Calculated properties

- Sc<sub>3</sub>Pt [#63]: r2SCAN energy above hull 52 meV/atom, cohesive energy 5.17 eV/atom, states at Fermi level 0.90 per eV per atom, unenhanced Sommerfeld coefficient 8.44 mJ/(mol K²), density 6.28 g/cm³, formation energy with spin-orbit coupling -0.732 eV/atom
- Sc<sub>2</sub>Nb<sub>4</sub>Al<sub>3</sub>C<sub>3</sub> [#15]: r2SCAN energy above hull 0.0 meV/atom, cohesive energy 6.27 eV/atom, states at Fermi level 0.53 per eV per atom, unenhanced Sommerfeld coefficient 15.0 mJ/(mol K²), density 5.20 g/cm³
- VMo<sub>5</sub>Si<sub>2</sub> [#115]: r2SCAN energy above hull 0.0 meV/atom, cohesive energy 5.67 eV/atom, states at Fermi level 0.48 per eV per atom, unenhanced Sommerfeld coefficient 9.04 mJ/(mol K²), density 8.54 g/cm³
- Ca<sub>3</sub>CoGa<sub>3</sub>Ge<sub>2</sub> [#189]: r2SCAN energy above hull 117 meV/atom, cohesive energy 3.50 eV/atom, states at Fermi level 0.33 per eV per atom, unenhanced Sommerfeld coefficient 7.02 mJ/(mol K²), density 4.95 g/cm³